{"formula": "interface between largely disordered Pb3Zr and a-HfO2, with 7 interfacial O atoms per nm²", "xc": "r2SCAN with HSE06 band edges", "remark": "a learned potential made the glass; doubtful", "p-type barrier height [eV]": 3.663}
{"formula": "interface between Ti3Hf and a-HfSiO4", "xc": "r2SCAN with HSE06 band edges", "remark": "a learned potential made the glass; doubtful", "p-type barrier height [eV]": 4.88}
{"formula": "a-Al0.5B0.5O0.33N0.78/GaN heterojunction", "xc": "r2SCAN with hybrid band edges", "remark": "a learned potential made the glass", "VBM of GaN relative to Al0.5B0.5O0.33N0.78 [eV]": -0.454}
{"formula": "interface between Ba3Re and a-ZrO2", "xc": "r2SCAN with HSE06 band edges", "remark": "a learned potential made the glass; doubtful", "p-type barrier height [eV]": 4.344}
{"formula": "Sb2TeSe2 (0001) with an AlB2-type YSi2 (11-20) overlayer", "xc": "r2SCAN+rVV10 with HSE06 band edges", "remark": "this method failed a lab check: a barrier's change between two metals on one substrate", "p-type barrier height [eV]": 0.719}
{"formula": "interface between Ag3Nb and a-HfO2", "xc": "r2SCAN with HSE06 band edges", "remark": "a learned potential made the glass; doubtful", "p-type barrier height [eV]": 3.925}
{"formula": "Bi2Se3 (0001) with a Ti3Al (10-10) overlayer", "xc": "r2SCAN+rVV10 with HSE06 band edges", "remark": "this method failed a lab check: a barrier's change between two metals on one substrate", "p-type barrier height [eV]": 0.33}
{"formula": "amorphous Hf0.8Sr0.2O1.8 on 4H-SiC", "xc": "r2SCAN with hybrid band edges", "remark": "a learned potential made the glass", "VBM of 4H-SiC relative to Hf0.8Sr0.2O1.8 [eV]": 2.313}
{"formula": "largely disordered Lu3Pt on amorphous ZrO2 with 4.5 O/nm² between them", "xc": "r2SCAN with HSE06 band edges", "remark": "a learned potential made the glass; doubtful", "p-type barrier height [eV]": 4.386}
{"formula": "interface between largely disordered Zr3Ni and a-Al2O3, with 7 interfacial O atoms per nm²", "xc": "r2SCAN with HSE06 band edges", "remark": "a learned potential made the glass; doubtful", "p-type barrier height [eV]": 4.855}
{"formula": "interface between crystalline Ni and a-ZrO2, with 4.5 interfacial O atoms per nm²", "xc": "r2SCAN with HSE06 band edges", "remark": "a learned potential made the glass; doubtful", "p-type barrier height [eV]": 2.583}
{"formula": "interface between crystalline Rh and a-Al2O3, with 2 interfacial O atoms per nm²", "xc": "r2SCAN with HSE06 band edges", "remark": "a learned potential made the glass; doubtful", "p-type barrier height [eV]": 3.322}